Simulation summary

monoclinic SrIn2USe4 in P2/m, No. 10 / r²SCAN+rVV10 / E_f -1.2 eV atom⁻¹